Simulation summary

As measured, CaMgC2O6 (R-3) has a shear modulus of 45 GPa (dolomite, isotropic polycrystal average) and a Young's modulus of 116.6 GPa (dolomite). dolomite (CaMgC2O6) was studied in r²SCAN, where its modulus of rigidity equals 48 GPa and its tensile modulus equals 123 GPa. Within vdW-DF-cx, zinc-blende SnC (space group F-43m) is found to have a CBM effective mass of 0.07 mₑ. Within r2SCAN+rVV10, SrI2 (space group No. 62) is found to have a maximum Brillouin figure of merit n⁷p²/(ρv) of 638.9 10⁻⁹ m² s/kg, a mean refractive index change per unit pressure of 39.30 10⁻³ per GPa, a stress-optical constant C_max of 19 per TPa and a highest AO figure of merit for longitudinal acoustic waves of 60.48 10⁻¹⁵ s³/kg. Within PBE, PtLuB (space group No. 62) (wavelength: 633, thickness: 10) is found to have a lowest plasma energy ħω_p over all polarisations of 2.59 eV, a reflectance (633 nm) of 45 %, a −ε1/ε2 at 633 nm of 0.00, a CIE L* of 74, an a* value of -1 and a b* value of 1. Within r2SCAN+rVV10, Ta2Rb3NCl10 (space group No. 139) is found to have a maximum Brillouin figure of merit n⁷p²/(ρv) of 422.9 10⁻⁹ m² s/kg, a mean refractive index change per unit pressure of 38.60 10⁻³ per GPa, a stress-optical constant C_max of 27.7 per TPa and a highest AO figure of merit for longitudinal acoustic waves of 57.32 10⁻¹⁵ s³/kg. Within MACE-MPA-0 (machine-learned potential), AlGaMg3O6 (space group No. 160) (ε_[0001] = +1.5%, uniaxial) is found to have a strain energy per atom of 1.668 meV per atom and a σ (uniaxial, tension positive) of 3.165 GPa. Within HSE06, with the vacuum from r2SCAN+rVV10, the (100) surface of PbVO3Cl (space group P21/c) is found to have a surface IP_HSE06 of 8.05 eV and an EA (HSE06, most stable surface) of 5.25 eV. Within HSE06, Hg2P2Se6 (space group No. 163) is found to have a calculated smallest direct gap of 1.35 eV. BePbGeO4 (space group No. 9) was studied in PBEsol, where its magnetization M equals 0.00 μ_B/atom. Within PET-OMAD-S (machine-learned potential), BaSrMg4Sb4 (space group C2/m) is found to have a Voigt–Reuss–Hill shear modulus of 24.18 GPa, a Young's modulus E in the Hill approximation of 59.69 GPa, a frequency of the highest optical mode at Γ in the computed cell of 259.7 cm⁻¹, a ΔH_mix relative to BaMg2Sb2 (P-3m1) and SrMg2Sb2 (P-3m1) of 3.636 meV per atom, an isotropic Poisson ratio (VRH) of 0.234 and an isotropic aggregate VP of 3.984 km s⁻¹. Within a learned potential, Reuss's bound at 300 K, on a structure that the potential relaxed and DFT didn't, Ni3MgSr2N3 (space group No. 38) is found to have a Reuss bulk modulus at 300 K from a machine-learning interatomic potential of 82.8 GPa. Within r²SCAN, Ir2Mn6N (space group No. 51) is found to have a formation energy of -0.41 eV per atom. UCa3O6 (space group No. 148) was studied in r²SCAN, where its ρ_calc equals 4.95 g cm⁻³, its E_hull (compound itself excluded from the hull) equals -44 meV per atom and its cohesive energy Ec equals 6.30 eV per atom. Within PET-OMAD-S (machine-learned potential), NbAs (space group No. 109) is found to have a Voigt–Reuss–Hill shear modulus of 75.11 GPa, a Young's modulus E in the Hill approximation of 194.0 GPa, an elastic stiffness coefficient c11 of 242.4 GPa, an elastic stiffness coefficient c12 of 147.4 GPa, an elastic stiffness coefficient c13 of 109.9 GPa and an elastic stiffness coefficient c33 of 195.8 GPa. In experiments on Al0.5In0.5N (alloy, wurtzite, P63mc), the optical gap is 2.56 eV (film, sputtered on sapphire, degenerate n-type 10^20-10^21 cm-3, Burstein-Moss shifted). Within GW (G0W0@PBE), AlInN2 (space group No. 156) ((0001) biaxial strain, ε = +0.8%) is found to have a calculated band gap of 1.90 eV. SnOS (space group No. 198) was studied in LDA, where its volume equals 15.7 Å3/atom.